Computed values

Calculations on a Sr monovacancy (VSr) in SrS3 (P-421m) with DFT-HSE06 (remark: further charges may be stable) yield a (0/−) CTL above the VBM of 0.46 eV, a (0/−) CTL below the CBM of 2.13 eV, a (−/2−) CTL above the VBM of 0.58 eV and a (−/2−) CTL below the CBM of 2.01 eV.

With r2SCAN+U, we obtain for RbFeBP2O8(OH) (P21/c) a Rb 4p orbital occupancy per atom of 6.0, a VBM-referenced center of mass of the occupied Rb 4p partial DOS of -8.26 eV, a Fe 3d orbital occupancy per atom of 5.6, a VBM-referenced center of mass of the occupied Fe 3d partial DOS of -5.54 eV, a H 1s orbital occupancy per atom of 0.3 and a VBM-referenced center of mass of the occupied H 1s partial DOS of -6.82 eV.

With r2SCAN with spin–orbit coupling, we obtain for conduction electrons in SmF3 (Pnma) a Seebeck coefficient at 600 K and a carrier concentration of 1e+18 cm⁻³ of -774 uV/K, a Seebeck coefficient at 600 K and a carrier concentration of 1e+19 cm⁻³ of -576 uV/K, a Seebeck coefficient at 600 K and a carrier concentration of 1e+20 cm⁻³ of -378 uV/K and a Seebeck coefficient at 600 K and a carrier concentration of 1e+21 cm⁻³ of -183 uV/K.

Calculations on ruthenium aluminide (100) (Pm-3m) on top of zinc diselenide (100) (Pa-3) with r2SCAN+rVV10 yield a shortest film–substrate distance of 2.39 Å and an interface dipole of 0.230 eV.

With DFT-r2SCAN, we obtain for Y2Ge (Cmcm) a G-modulus of 37 GPa and an elastic modulus (E) of 93 GPa.

With DFT-r2SCAN, we obtain for Au2Ga2Bi (I4/mmm) an absolute value of eQV_zz/h at the bismuth nucleus of 242 MHz and a highest pure quadrupole resonance frequency of bismuth of 40.3 MHz.

With r2SCAN with HSE06 band edges, we obtain for H in an interstitial position (H_i) in Ca6GaN5 (P63/mcm) (under the most favorable growth conditions for the defect) (remark: further charges may be stable) a defect formation energy of the +1 charge state for EF at the valence band edge of -1.16 eV and a defect formation energy of the -1 charge state for EF at the valence band edge of 2.00 eV.

Calculations on Rh4CuAl3 (R-3m) (under uniaxial strain of +1% in the [1-100] direction) with PET-MAD-S 1.6 (machine-learned potential) yield an energy difference ΔE with respect to the unstrained lattice of 1.104 meV per atom and a σ_uniaxial (tensile > 0) of 2.611 GPa.